Simulation summary

Q: What does a dielectric-dependent hybrid with spin–orbit coupling give for the β-Al1.25In0.25Ga0.5O3/β-Ga1.25Al0.75O3 heterojunction grown on β-Ga1.25Al0.75O3(001) (remark: this method failed a lab check: barrier for holes)?
A: The hole barrier from the first layer into the second is -0.129 eV.

Q: What does a dielectric-dependent hybrid with spin–orbit coupling give for the LaSc0.25Al0.75O3/AgNb0.5Ta0.5O3 heterojunction grown on LaSc0.25Al0.75O3(001)?
A: The hole barrier from the first layer into the second is -0.939 eV, the theoretical first layer's gap is 5.934 eV and the theoretical second layer's gap is 2.474 eV.

Task: estimate the a dielectric-dependent hybrid with spin–orbit coupling result for NaTa0.25Nb0.75O3/LaAl0.5Sc0.5O3 on NaTa0.25Nb0.75O3(001).
Answer: hole barrier from the first layer into the second -0.066 eV, theoretical first layer's gap 3.685 eV and theoretical second layer's gap 6.532 eV

Task: estimate the a dielectric-dependent hybrid with spin–orbit coupling result for the Ba<sub>0.5</sub>Sr<sub>0.5</sub>Hf<sub>0.5</sub>Sn<sub>0.5</sub>O<sub>3</sub>/Sr<sub>0.5</sub>Ba<sub>0.5</sub>ZrO<sub>3</sub> heterojunction grown on Ba<sub>0.5</sub>Sr<sub>0.5</sub>Hf<sub>0.5</sub>Sn<sub>0.5</sub>O<sub>3</sub>(001).
Answer: hole barrier from the first layer into the second -0.133 eV, theoretical first layer's gap 6.613 eV and theoretical second layer's gap 5.488 eV

Task: estimate the a dielectric-dependent hybrid with spin–orbit coupling result for the β-Ga1.75Al0.25O3/β-Ga0.75Al1.25O3 heterojunction grown on β-Ga0.75Al1.25O3(010) (remark: this method failed a lab check: barrier for holes).
Answer: hole barrier from the first layer into the second 0.116 eV

Task: estimate the a dielectric-dependent hybrid with spin–orbit coupling result for the PbTi<sub>0.5</sub>Sn<sub>0.5</sub>O<sub>3</sub>/Bi<sub>0.5</sub>La<sub>0.5</sub>ScO<sub>3</sub> heterojunction grown on KSbO<sub>3</sub>(001).
Answer: hole barrier from the first layer into the second -0.054 eV, theoretical first layer's gap 3.208 eV and theoretical second layer's gap 3.790 eV

Q: What does a dielectric-dependent hybrid with spin–orbit coupling give for the BiY0.75In0.25O3/Pb0.5Sr0.5ZrO3 heterojunction grown on Pb0.5Sr0.5ZrO3(001)?
A: The hole barrier from the first layer into the second is 0.017 eV, the theoretical first layer's gap is 3.642 eV and the theoretical second layer's gap is 4.310 eV.

Task: estimate the a dielectric-dependent hybrid with spin–orbit coupling result for the β-Ga<sub>1.25</sub>Al<sub>0.75</sub>O<sub>3</sub>/β-Ga<sub>1.75</sub>Al<sub>0.25</sub>O<sub>3</sub> heterojunction grown on β-Ga<sub>2</sub>O<sub>3</sub>(010) (remark: this method failed a lab check: barrier for holes).
Answer: hole barrier from the first layer into the second -0.018 eV

Q: What does HSE06 with spin–orbit coupling give for the GaSb/InSb<sub>0.3125</sub>As<sub>0.6875</sub> heterojunction grown on InAs(001)?
A: The hole barrier from the first layer into the second is 0.216 eV and the theoretical first layer's gap is 0.610 eV.